When NbCoRhZn in F-43m, no. 216 is calculated with r²SCAN, the formation energy relative to the convex hull is 25 meV per atom, the cohesive energy is 4.88 eV atom⁻¹, the density of states at the Fermi level is 0.41 per eV per atom, the unrenormalized Sommerfeld coefficient γ_0 is 3.88 mJ/(mol K²) and the ρ_calc is 9.53 g/cm³. When YRh4Sn6 in I-42m, no. 121 is calculated with r²SCAN, the formation energy relative to the convex hull is 0.0 meV per atom, the cohesive energy is 4.73 eV atom⁻¹, the density of states at the Fermi level is 0.45 per eV per atom, the unrenormalized Sommerfeld coefficient γ_0 is 11.7 mJ/(mol K²), the ρ_calc is 8.66 g/cm³ and the formation enthalpy with spin-orbit coupling is -0.596 eV atom⁻¹. We ran r²SCAN on Mg2ZrTaN4 in P2/m, no. 10 and found that its formation energy relative to the convex hull is 68 meV per atom, its cohesive energy is 5.95 eV atom⁻¹, its density of states at the Fermi level is 0.20 per eV per atom, its unrenormalized Sommerfeld coefficient γ_0 is 3.84 mJ/(mol K²), its ρ_calc is 7.19 g/cm³ and its formation enthalpy with spin-orbit coupling is -1.423 eV atom⁻¹. When Ag5Os2Cl12 in P-1, no. 2 is calculated with r2SCAN+rVV10, the formation energy relative to the convex hull is 58 meV per atom, the cohesive energy is 3.18 eV atom⁻¹, the density of states at the Fermi level is 0.31 per eV per atom, the unrenormalized Sommerfeld coefficient γ_0 is 13.7 mJ/(mol K²), the ρ_calc is 4.90 g/cm³ and the formation enthalpy with spin-orbit coupling is -0.610 eV atom⁻¹. When NiRh2InB in P4/mmm, no. 123 is calculated with r²SCAN, the formation energy relative to the convex hull is 5 meV per atom, the cohesive energy is 5.23 eV atom⁻¹, the density of states at the Fermi level is 0.11 per eV per atom, the unrenormalized Sommerfeld coefficient γ_0 is 1.30 mJ/(mol K²) and the ρ_calc is 9.87 g/cm³. When CaYPd4Al2 in P-6m2, no. 187 is calculated with r²SCAN, the formation energy relative to the convex hull is 31 meV per atom, the cohesive energy is 4.60 eV atom⁻¹, the density of states at the Fermi level is 0.49 per eV per atom, the unrenormalized Sommerfeld coefficient γ_0 is 9.28 mJ/(mol K²) and the ρ_calc is 6.62 g/cm³. When Ti3RhPd2 in Pmmm, no. 47 is calculated with r²SCAN, the formation energy relative to the convex hull is 53 meV per atom, the cohesive energy is 5.22 eV atom⁻¹, the density of states at the Fermi level is 0.86 per eV per atom, the unrenormalized Sommerfeld coefficient γ_0 is 12.12 mJ/(mol K²) and the ρ_calc is 8.36 g/cm³. We ran r²SCAN on La4Ni3Zn in Pmm2 and found that its formation energy relative to the convex hull is 21 meV per atom, its cohesive energy is 4.16 eV atom⁻¹, its density of states at the Fermi level is 0.90 per eV per atom, its unrenormalized Sommerfeld coefficient γ_0 is 16.88 mJ/(mol K²) and its ρ_calc is 6.90 g/cm³. We ran r2SCAN+U on Cu3Ir4O12 in Im-3, no. 204 and found that its formation energy relative to the convex hull is 62 meV per atom, its density of states at the Fermi level is 0.42 per eV per atom, its unrenormalized Sommerfeld coefficient γ_0 is 18.8 mJ/(mol K²), its ρ_calc is 9.41 g/cm³ and its formation enthalpy with spin-orbit coupling is -0.896 eV atom⁻¹. When Zr5TiIn4 in P4/mmm, no. 123 is calculated with r²SCAN, the formation energy relative to the convex hull is 39 meV per atom, the cohesive energy is 4.61 eV atom⁻¹, the density of states at the Fermi level is 0.87 per eV per atom, the unrenormalized Sommerfeld coefficient γ_0 is 20.5 mJ/(mol K²) and the ρ_calc is 7.36 g/cm³. We ran r²SCAN on Ce4CS3 in P2/c, no. 13 and found that its formation energy relative to the convex hull is 0.0 meV per atom, its cohesive energy is 5.90 eV atom⁻¹, its density of states at the Fermi level is 0.59 per eV per atom, its unrenormalized Sommerfeld coefficient γ_0 is 11.12 mJ/(mol K²) and its ρ_calc is 5.97 g/cm³. We ran r²SCAN on UCuPN in P4/nmm, no. 129 and found that its formation energy relative to the convex hull is 0.0 meV per atom, its cohesive energy is 5.53 eV atom⁻¹, its density of states at the Fermi level is 0.31 per eV per atom, its unrenormalized Sommerfeld coefficient γ_0 is 2.92 mJ/(mol K²), its ρ_calc is 9.98 g/cm³ and its formation enthalpy with spin-orbit coupling is -1.180 eV atom⁻¹. When Ta3Nb in Cmcm, no. 63 is calculated with r²SCAN, the formation energy relative to the convex hull is 8 meV per atom, the cohesive energy is 7.57 eV atom⁻¹, the density of states at the Fermi level is 1.33 per eV per atom, the unrenormalized Sommerfeld coefficient γ_0 is 12.48 mJ/(mol K²), the ρ_calc is 14.62 g/cm³ and the formation enthalpy with spin-orbit coupling is -0.002 eV atom⁻¹. We ran r²SCAN on Sr2RhSi3 in Fmmm, no. 69 and found that its formation energy relative to the convex hull is 55 meV per atom, its cohesive energy is 4.48 eV atom⁻¹, its density of states at the Fermi level is 0.50 per eV per atom, its unrenormalized Sommerfeld coefficient γ_0 is 7.14 mJ/(mol K²) and its ρ_calc is 4.35 g/cm³. We ran r2SCAN+U on KEuFeO3 in Cmcm, no. 63 and found that its formation energy relative to the convex hull is 153 meV per atom, its density of states at the Fermi level is 0.38 per eV per atom, its unrenormalized Sommerfeld coefficient γ_0 is 5.40 mJ/(mol K²) and its ρ_calc is 4.58 g/cm³. When Ag2CuPuO6 in C2/m, no. 12 is calculated with r²SCAN, the formation energy relative to the convex hull is 77 meV per atom, the cohesive energy is 4.23 eV atom⁻¹, the density of states at the Fermi level is 0.24 per eV per atom, the unrenormalized Sommerfeld coefficient γ_0 is 5.5 mJ/(mol K²), the ρ_calc is 7.85 g/cm³ and the formation enthalpy with spin-orbit coupling is -1.290 eV atom⁻¹. We ran r²SCAN on Zr3Cu3Zn8 in Immm, no. 71 and found that its formation energy relative to the convex hull is 43 meV per atom, its cohesive energy is 3.14 eV atom⁻¹, its density of states at the Fermi level is 0.45 per eV per atom, its unrenormalized Sommerfeld coefficient γ_0 is 15.0 mJ/(mol K²) and its ρ_calc is 7.68 g/cm³. We ran r²SCAN on Tc6PdPt in P-6m2, no. 187 and found that its formation energy relative to the convex hull is 0.0 meV per atom, its cohesive energy is 6.12 eV atom⁻¹, its density of states at the Fermi level is 0.37 per eV per atom, its unrenormalized Sommerfeld coefficient γ_0 is 6.96 mJ/(mol K²), its ρ_calc is 12.89 g/cm³ and its formation enthalpy with spin-orbit coupling is -0.198 eV atom⁻¹. We ran r²SCAN on Ba3Pd3In8 in Immm and found that its formation energy relative to the convex hull is 45 meV per atom, its cohesive energy is 3.29 eV atom⁻¹, its density of states at the Fermi level is 0.28 per eV per atom, its unrenormalized Sommerfeld coefficient γ_0 is 9.2 mJ/(mol K²) and its ρ_calc is 7.26 g/cm³. When La3Zn3Si in Imm2, no. 44 is calculated with r²SCAN, the formation energy relative to the convex hull is 59 meV per atom, the cohesive energy is 3.44 eV atom⁻¹, the density of states at the Fermi level is 0.73 per eV per atom, the unrenormalized Sommerfeld coefficient γ_0 is 12.04 mJ/(mol K²) and the ρ_calc is 5.91 g/cm³. When Ba8In2Sn in Immm, no. 71 is calculated with r²SCAN, the formation energy relative to the convex hull is 71 meV per atom, the cohesive energy is 2.61 eV atom⁻¹, the density of states at the Fermi level is 0.46 per eV per atom, the unrenormalized Sommerfeld coefficient γ_0 is 11.9 mJ/(mol K²), the ρ_calc is 4.92 g/cm³ and the formation enthalpy with spin-orbit coupling is -0.395 eV atom⁻¹. When ErAu3Al7 in R-3c, no. 167 is calculated with r²SCAN (remark: 4f levels left out), the formation energy relative to the convex hull is 0.0 meV per atom, the density of states at the Fermi level is 0.18 per eV per atom, the unrenormalized Sommerfeld coefficient γ_0 is 4.6 mJ/(mol K²), the ρ_calc is 8.07 g/cm³ and the formation enthalpy with spin-orbit coupling is -0.557 eV atom⁻¹. We ran r²SCAN on La2FeC4 in Ibam and found that its formation energy relative to the convex hull is 60 meV per atom, its cohesive energy is 6.36 eV atom⁻¹, its density of states at the Fermi level is 0.39 per eV per atom, its unrenormalized Sommerfeld coefficient γ_0 is 6.44 mJ/(mol K²) and its ρ_calc is 5.93 g/cm³. When Ag6InGa8 in R-3 is calculated with r²SCAN, the formation energy relative to the convex hull is 66 meV per atom, the cohesive energy is 2.77 eV atom⁻¹, the density of states at the Fermi level is 0.28 per eV per atom, the unrenormalized Sommerfeld coefficient γ_0 is 9.8 mJ/(mol K²) and the ρ_calc is 7.97 g/cm³.